DFT results

Crystal	Space group	Theory	Correction by AFQMC to the cohesive energy [eV per atom]
SbSe3Si	R-3	AFQMC on cohesion (against r²SCAN+rVV10)	-0.08
Li2BaSe2	I4/mmm	AFQMC on cohesion (against r²SCAN)	0.05